monoclinic Cd6Te4SSe (Cm) by Stillinger-Weber (force field) → B_0 47 GPa
rhombohedral neptunyl fluoride (R-3m) by LDA+U → net magnetic moment μ 0.20 μB per atom
hexagonal TlY2CsS4 (P-6m2) by DSH → computed smallest direct gap 3.923 eV
monoclinic ordered Cu2ZnSi0.5Ge0.5S4 (Pm), in the Cu4Cd2SiGeS8 lattice by HSE → softest optical mode frequency at q = 0 (negative if unstable) 64.50 cm-1